Computed values

With r2SCAN meta-GGA, we obtain for Cu1 Na1 S2 (010) [No. 58] a γ_surf of 0.25 J/m^2.

Calculations on B2 Cr1 Mo1 (110) [No. 109] (non-spin-polarized) with DFT-LDA yield a γ_surf of 3.33 J/m^2.